Computed values

| Crystal | Space group | Theory | Remark | Result |
|---|---|---|---|---|
| Cl<sub>2</sub>GdP<sub>2</sub>Ta | R-3m, no. 166 | HSEsol | another spin order may be lower | net moment per formula unit 7.00 μB |
| cobalt monoarsenide | Pnma, no. 62 | PW91 | - | total magnetic moment 0.25 μB per formula unit |
| CdGaLiS<sub>3</sub> | Cc, no. 9 | r2SCAN+rVV10 | - | total magnetic moment 0.00 μB/formula unit |
| GePdSiY | Cmcm, no. 63 | r2SCAN+rVV10 | - | net magnetisation 0.00 μB per formula unit |
| Rh6CoCuGa8 | I4/mmm | DFT (PBEsol) | another spin order may be lower | total spin moment 0.53 μB per formula unit |
| FePbTeO6 | P-31m | mBEEF | another spin order may be lower | net moment 2.21 μB/formula unit |
| NiPt<sub>2</sub>Sc<sub>2</sub>Si<sub>2</sub> | Pbam, no. 55 | DFT (r2SCAN) | - | total spin moment per formula unit 0.00 μB |
| spinel CdCr2Se4 | Fd-3m | PBE0 | - | net magnetisation 6.00 μB per formula unit |
| Hf<sub>2</sub>O<sub>8</sub>TiW | Imm2, no. 44 | MS1 | another spin order may be lower | magnetic moment 2.00 μB/formula unit |
| Cs<sub>2</sub>PbSi | I-42d, no. 122 | DFT (r2SCAN) | - | total magnetic moment per formula unit 0.00 μB |
| KOTeV | Pmm2, no. 25 | DFT (PBEsol) | another spin order may be lower | magnetic moment 2.38 μB/formula unit |
| Tl2CoFeTe4 (thallium cobalt iron telluride) | I-42m, No. 121 | DFT (r2SCAN) | - | net magnetic moment 1.00 μB per formula unit |
| AmKNaNbO<sub>5</sub> | P4/nmm, no. 129 | DFT (r2SCAN) | - | magnetic moment per formula unit 0.00 μB |
| Cu<sub>4</sub>HfMg<sub>2</sub>O<sub>8</sub>Ti | C2, no. 5 | hybrid DFT (HSE06) | - | magnetic moment 0.00 μB per formula unit |
| strontium metatantalate | P4<sub>2</sub>/mnm, no. 136 | DFT (r2SCAN) | - | total magnetic moment 0.00 μB/formula unit |
| HfTaMn2 | P4/mmm | optB88-vdW | - | magnetic moment 0.00 μB/formula unit |
| FeMn<sub>2</sub>Ti<sub>3</sub> | P4/mmm, no. 123 | LDA (VWN) | - | net moment 0.00 μB/formula unit |
| KAuF6 | R-3 | r2SCAN+rVV10 | - | total magnetic moment per formula unit 0.00 μB |
| Al<sub>2</sub>CoFe<sub>2</sub>RhTi<sub>2</sub> | P-4m2, no. 115 | DFT (r2SCAN) | - | net moment 0.00 μB/formula unit |
| Be<sub>4</sub>C<sub>3</sub>Hf | R-3m, no. 166 | r2SCAN+rVV10 | - | net magnetisation 0.00 μB per formula unit |
| LuPt<sub>2</sub>Si<sub>2</sub> | P4/nmm, no. 129 | DFT (r2SCAN) | - | magnetic moment 0.00 μB/formula unit |
| MnNi3 | Pmmm | DFT (r2SCAN) | - | total magnetic moment 5.6 μB/formula unit |
| IrCo3Ag | R3m | vdW-DF-cx | another spin order may be lower | total magnetic moment per formula unit 5.21 μB |
| In<sub>3</sub>N<sub>4</sub>Y | Cm, no. 8 | r2SCAN+rVV10 | - | magnetic moment 0.00 μB/formula unit |